Within r²SCAN+U, NaLaFeWO6 in No. 4 is found to have a mean atomic spin moment of iron including its induced spin density of 4 μB.